At the r²SCAN + spin-orbit coupling level, n-type carriers in La2O9Si3 (space group P6_3/m) shows a maximum PF/τ at 300 K of 4.2 ×10¹⁰ W/(m K² s), a maximum PF/τ at 600 K of 4.6 ×10¹⁰ W/(m K² s) and a maximum PF/τ at 900 K of 3.7 ×10¹⁰ W/(m K² s). According to DFT (r2SCAN), intermetallic Mg4TaPd15 (space group P4/mmm) has a Ta 5d contribution to N(EF) in states per eV per Ta atom of 0.69 and a Pd 4d contribution to N(EF) in states per eV per Pd atom of 0.73. At the DFT (r2SCAN) level, intermetallic GdNiSn (space group Pnma) shows a DOS at EF of 0.63 per eV per atom. At the hybrid DFT (HSE06) level, gaudefroyite (B3CCa4Mn3O15) shows a calculated E_gap of 3.34 eV. According to DFT (r2SCAN), intermetallic Y3Mg (space group P6_3/mmc) has a volume of 30.6 Å³ per atom. According to DFT (r2SCAN), palladium copper boride (Pd4Cu2B) (space group C2/m) has an ε″ (interband, 0.5 eV) of 74, an ε″ (interband, 0.75 eV) of 32, an ε″ (interband, 1 eV) of 23, an ε″ (interband, 1.25 eV) of 22, an ε″ (interband, 1.5 eV) of 20 and an ε″ (interband, 2 eV) of 14. According to r²SCAN+rVV10 shifted to the HSE06 gap, LiAt·H2O (space group Pmma) has a RI (long-wavelength limit) of 1.95, a high-frequency relative permittivity of 3.79, a 589 nm refractive index of 2.01, a static electronic birefringence of 0.074, an optical birefringence at 589 nm of 0.080 and a Vd of 21. According to DFT (r2SCAN), intermetallic Ba3Ag2In4 (space group C2/m) has a width of the hyperbolic region of 0.00 eV and a ⟨ε2^inter⟩ (800–2500 nm) of 26.